Computed values

We ran r2SCAN on cubic Cs4RbU3O12 [Im-3m, #229] and found that its magnetic moment is 0.05 μB/atom.

We ran r2SCAN on orthorhombic ScCo6Ga6 [Immm, #71] and found that its magnetic moment is 0.00 μB/atom.

When triclinic C13H13ClCuN2O3 [P-1, #2] is calculated with r2SCAN+rVV10, the magnetic moment is 0.03 μB/atom.

We ran PBEsol on tetragonal CrRuFe2 [P4/mmm, #123] (uniaxially strained by +0.8% along [110]) (remark: doubtful) and found that its magnetic moment is 0.40 μB/atom.

When monoclinic Ni4RhCu3 [P2/c, #13] is calculated with r2SCAN, the magnetic moment is 0.40 μB/atom.

We ran PBEsol on tetragonal Pt4Mn5 [I4/mmm, #139] (at the lattice parameters of Pt4Ni5) (remark: doubtful) and found that its magnetic moment is 0.62 μB/atom.

We ran r2SCAN on BaCaSi [Pnma] and found that its magnetic moment is 0.00 μB/atom.

We ran r2SCAN on Ca2O [Fm-3m] and found that its magnetic moment is 0.00 μB/atom.